Simulation summary

DFT-HSE06 gives InGeSb2 (space group R-3m) a cell volume (hexagonal axes, Z = 3) of 310.7 Å³.
DFT-PBE gives CdHgSTe (space group #156) a unit cell volume of 125.4 Å³ and a number of atoms in the cell of 4.
MACE-MPA-0 (machine-learned potential) predicts that Zn3Sb2O8 (space group P21/c) has a cell volume V of 369.5 Å³ and a number of atoms in the cell of 26.
DFT-r2SCAN predicts that Ag2Ge3Ti3 (space group #1) has a unit cell volume of 1340 Å³, a number of atoms in the cell of 80 and a volume per atom of 16.75 Å³.
MACE-MPA-0 (machine-learned potential) gives AlO6Pb2Ta (space group #123) a volume of the unit cell of 127.1 Å³ and a number of formula units Z of 1.
DFT (LDA) predicts that CORb (space group #139) has a volume of the unit cell (Z = 4) of 203.3 Å³.
DFT-r2SCAN gives Ga4PdSc (space group #63) a cell volume of 409.2 Å³ and a number of formula units Z of 4.
DFT-PBE predicts that BiKSe6Ti2 (space group #123) has a cell volume V of 257.1 Å³ and a number of atoms in the cell of 10.
WC predicts that Ba4O8SnTi (space group #12) has a volume of the unit cell (28 atoms) of 440.8 Å³ and a volume per atom of 15.74 Å³.
DFT-r2SCAN gives plutonium monosilicide (space group #62) a unit-cell volume (8 atoms) of 177.2 Å³.
DFT-r2SCAN predicts that CrN6Ti5 (space group #12) (remark: not the ground state; doubtful) has a unit-cell volume (Z = 2) of 225.5 Å³ and a volume per atom of 9.394 Å³.
r²SCAN+U predicts that F6FeTl (space group #163) has a volume of the conventional unit cell of 219.4 Å³ and a number of atoms in the cell of 16.